Q: What does PET-OMat-S (machine-learned potential) give for Li2CuNi5 (I4/mmm)?
A: The atomic volume is 11 Å^3/atom.

Q: What does rev-vdW-DF2 give for Rb₂KI₂ (#156)?
A: The ρ_calc is 2.78 g/cm3, the ΔE vs. competing phases is 30 meV atom⁻¹ and the density of states at the Fermi level is 0.21 per eV per atom.

Q: What does r2SCAN+rVV10 give for WBSe (#166)?
A: The B0 is 84 GPa.

Q: What does r²SCAN give for Na₂In₂S₃ (#12)?
A: The m* of holes at 4° from the normal to (001) is 0.31 m0, the hole effective mass along b is 3.2 m0 and the valence-band hole effective mass at an angle of 4° to a is 3.3 m0.

Q: What does r²SCAN give for CdZn₂F₆ (#12)?
A: The E above hull is 39 meV atom⁻¹, the crystal binding energy relative to isolated atoms is 3.55 eV atom⁻¹ and the ρ_calc is 4.97 g/cm3.

Task: estimate the r2SCAN+rVV10 result for Fe₂AlSi₂ (#164).
Answer: atomic volume 12 Å^3/atom

Q: What does r²SCAN give for IrN₂ (#14)?
A: The slope of the VB edge energy vs. temperature at room temperature in a fixed cell is 0.08 meV/K, the shift of the valence band top due to zero-point vibrations in a fixed cell is 64 meV and the valence band edge shift at room temperature (fixed lattice) is 75 meV.

Q: What does PBEsol give for the Fe₃Co₄(0 0 1) surface (#139) (slab thickness = 9.8 Å)?
A: The ⟨dNN⟩ is 2.367 Å, the vertical distance between the film's topmost and bottommost nuclei is 8.178 Å and the min. internuclear distance is 2.334 Å.

Task: estimate the rVV10 result for VMoNbS₆ (#8) ((001) plane strained biaxially by +2%, remaining dimensions unchanged).
Answer: frequency of the lowest Γ-point optical mode (negative values denote imaginary frequencies) 108.9 cm-1

Q: What does r2SCAN with HSE06 band edges give for the V(O) defect in ordered Hf₀.₈₇₅Zr₀.₁₂₅O₂ (#2) (2i, frac. coords. 0.24 0.95 0.36, growth conditions minimizing the defect's E_form) (remark: further charges may be stable)?
A: The formation energy at the VBM for charge state +2 is -6.16 eV, the formation energy at the VBM for charge state +1 is -2.73 eV and the formation energy at the VBM for charge state 0 is 1.31 eV.

Task: estimate the r2SCAN+U result for β-MnTe₂O₅.
Answer: a-axis CTE at room temperature 0.9 10⁻⁶/K, αb (300 K) 5.2 10⁻⁶/K and αc(300 K) 19.0 10⁻⁶/K

Q: What does HISS give for Ti₂Rh (#139) (under biaxial strain of -1.2% in the (001) plane) (remark: doubtful: the average over energy may be far from the value at the Fermi level itself, and can even change the other way)?
A: The average DOS within approximately ±0.2 eV of the Fermi level is 0.329 states/eV per atom.

Q: What does HSE06 give for MgV₃O(PO₄)₃ (#11)?
A: The size of the largest magnetic moment inside any vanadium atomic sphere is 1.58 μ_B.

Q: What does r²SCAN give for Rh₂Zn₆Ga (#12)?
A: The nearest-neighbour Rh–Ga distance is 2.50 Å and the minimum Zn–Zn interatomic distance is 2.53 Å.

Q: What does r2SCAN+rVV10 give for ordered YTe₀.₂₅Se₀.₇₅ (#194) (remark: metallic, and in good metals electrons carry most of the heat)?
A: The B/G ratio is 2.19, the longitudinal speed of sound is 4.67 km/s, the transverse wave speed cT is 2.49 km/s, the average sound velocity is 2.78 km/s, the Debye temperature θD is 283 K and the glass limit of κ_lat is 0.63 W/(m·K).

Q: What does r2SCAN with HSE06 band edges give for Ga vacancy in Ba4Ga2O7 (P21/c) (site 4e at 0.07 0.07 0.2, in the growth that favours it most)?
A: The defect formation energy with EF halfway between the VBM and CBM is 1.17 eV.

Task: estimate the r²SCAN result for Cu₂Zn₃(AsO₄)₄ (#1).
Answer: E above hull 90 meV atom⁻¹, crystal binding energy relative to isolated atoms 3.98 eV atom⁻¹ and ρ_calc 4.71 g/cm3

Q: What does HSE06 give for Rb₂NaLiO₂ (#72)?
A: The calculated direct band gap is 4.10 eV and the calculated SOC-corrected band gap is 4.05 eV.

Task: estimate the Stillinger-Weber (force field) result for Cd₂Zn₃S₃Se₂ (#160) (ε_[0001] = +0.8%, uniaxial).
Answer: atomic volume 23 Å^3/atom

Q: What does r2SCAN with HSE06 band edges give for the S(N) defect in rock-salt YN (#225) (remark: further charges may be stable)?
A: The donor level (+/0) above Ev is 1.10 eV and the donor ionization energy (+/0) is 0.00 eV.

Task: estimate the SevenNet-0 (machine-learned potential) result for In₃Al₂P₄As (#160).
Answer: B0 60 GPa

Task: estimate the r2SCAN+U result for KPbMoF₆ (#163).
Answer: density-of-states mass of conduction electrons 2.9 m0, effective density of states at the conduction band edge at room temperature 1.3e+20 cm⁻³, energy separation to the next conduction band of the same spin 0.20 eV, ΔE from CBM to opposite-spin CBM 0.06 eV, hole eff. mass 37 m0 and density-of-states mass md* for holes 19 m0

Q: What does r2SCAN+U give for SrCu₃O₄ (#47)?
A: The largest local moment is 0.63 μ_B, the saturation magnetization is 0.00 T and the energy by which FM order is favored over the best competing order is -17 meV per magnetic atom.

Task: estimate the r²SCAN result for HfZrRhCu (#216).
Answer: interband imaginary permittivity ε″ at 3 eV 8.7 and interband imaginary permittivity ε″ at 5 eV 11